Simulation summary

Sc$_{12}$MgAl$_3$ (P4/mmm, #123) by r²SCAN => ρλ along the worst axis 33.8 ×10⁻¹⁶ Ω m², transport spin polarization 9 %
Zr2InN (Cmcm) by r²SCAN => ρλ along the worst axis 26.4 ×10⁻¹⁶ Ω m²